At the optPBE-vdW level, a 2D form of VTe3 (space group P2_1/m) (1 monolayer) shows a cleavage energy of 0.4 J m⁻². At the r²SCAN+D3(BJ) level, a 2D form of NbMoS2Se2 (space group Cm) (2-layer stack) shows a cleavage energy of 0.5 J m⁻². According to PET-MAD-S 1.6+D3(BJ) (machine-learned potential), a 2D form of ZrTeS4 (space group C2/m) (1 monolayer) has a cleavage energy of 0.3 J m⁻². At the PET-OMAD-S+D3(BJ) (machine-learned potential) level, a 2D form of VNICl3 (space group P-1) (2-layer stack) shows a cleavage energy of 0.3 J m⁻².